First-principles data

Task: estimate the GGA-PBE result for kagome Fe3Sn2 (R-3m).
Answer: total magnetic moment per formula unit 6.2 μB

Task: estimate the HSEsol result for Rb4SnO3 (Pbca).
Answer: total magnetic moment per formula unit 0.00 μB

Q: What does HSEsol give for Co3PtNi2 (P3m1) (remark: another spin order may be lower)?
A: The total magnetic moment per formula unit is 7.77 μB.

Task: estimate the GGA-PBEsol result for WNi3 (R-3m) (remark: another spin order may be lower).
Answer: total magnetic moment per formula unit 1.58 μB

Task: estimate the PBE+U result for ScLa2FeO6 (R-3) (remark: not the ground state).
Answer: total magnetic moment per formula unit 5.0 μB

Q: What does r²SCAN give for LuIn3O6 (R32)?
A: The total magnetic moment per formula unit is 0.00 μB.

Q: What does r²SCAN give for Na4NpS5 (I4/m)?
A: The total magnetic moment per formula unit is 0.00 μB.

Q: What does r2SCAN+rVV10 give for YTeCl (Pnma)?
A: The total magnetic moment per formula unit is 0.00 μB.

Q: What does HSEsol give for SnGeTe2 (R3m)?
A: The total magnetic moment per formula unit is 0.00 μB.

Q: What does r²SCAN give for Sc3Mg4In (Immm)?
A: The total magnetic moment per formula unit is 0.00 μB.

Q: What does r²SCAN give for ScHf2TaC4 (P4/mmm)?
A: The total magnetic moment per formula unit is 0.00 μB.

Task: estimate the r²SCAN result for BaIr2Si2 (I4/mmm).
Answer: total magnetic moment per formula unit 0.00 μB

Task: estimate the r²SCAN result for Ca2MgN2 (I4/mmm).
Answer: total magnetic moment per formula unit 0.00 μB

Q: What does r2SCAN+U give for Sr3Fe4CrO12 (C2)?
A: The total magnetic moment per formula unit is 0.00 μB.

Q: What does r²SCAN give for Co3AlSi5 (Imm2)?
A: The total magnetic moment per formula unit is 0.00 μB.

Q: What does PBE+U give for Gd11Ni4Ag9 (Cmmm) (remark: another spin order may be lower)?
A: The total magnetic moment per formula unit is 82.22 μB.

Task: estimate the r²SCAN result for Ni2TaGa (Fm-3m).
Answer: total magnetic moment per formula unit 0.00 μB

Q: What does r²SCAN give for PaSi (Cmcm)?
A: The total magnetic moment per formula unit is 0.00 μB.

Task: estimate the r²SCAN result for Li2CaCd (Fm-3m).
Answer: total magnetic moment per formula unit 0.00 μB

Q: What does HSE give for La3Bi2ThHO3 (Pmm2)?
A: The total magnetic moment per formula unit is 0.00 μB.

Q: What does GGA-PBE give for Co5Pt3Ni2 (P4/mmm) (remark: another spin order may be lower)?
A: The total magnetic moment per formula unit is 11.19 μB.

Task: estimate the r2SCAN+rVV10 result for TlSrBr3 (Cmcm).
Answer: total magnetic moment per formula unit 0.00 μB

Q: What does r2SCAN+U give for Sr3TiTaO7 (Imm2)?
A: The total magnetic moment per formula unit is 0.67 μB.

Task: estimate the r²SCAN result for Y4CrOS6 (Pmn21).
Answer: total magnetic moment per formula unit 0.00 μB

Task: estimate the r²SCAN result for V5WAl2 (P-4m2).
Answer: total magnetic moment per formula unit 0.00 μB

Q: What does GGA-PBE give for Co4Ag5Sn3 (P3m1) (remark: another spin order may be lower)?
A: The total magnetic moment per formula unit is 4.69 μB.

Task: estimate the r²SCAN result for Rb2Fe5O9 (P-3m1).
Answer: total magnetic moment per formula unit 0.00 μB

Task: estimate the r²SCAN result for FeCoP3S (P21).
Answer: total magnetic moment per formula unit 0.00 μB

Task: estimate the r²SCAN result for HoScGa (Pnma) (remark: 4f moments left out).
Answer: total magnetic moment per formula unit 1.09 μB

Task: estimate the r²SCAN result for Hf2Ni6Pt (C2/m).
Answer: total magnetic moment per formula unit 0.00 μB

Task: estimate the r2SCAN-L result for NpP (Fm-3m).
Answer: total magnetic moment per formula unit 3.80 μB

Q: What does r²SCAN give for double perovskite Eu2HoTaO6 (remark: 4f moments left out)?
A: The total magnetic moment per formula unit is 0.00 μB.